Q: What does r²SCAN give for magnesium iron osmium oxide (Mg2FeOsO6) (R3, #146)?
A: The total magnetic moment is 2.0 μB per formula unit.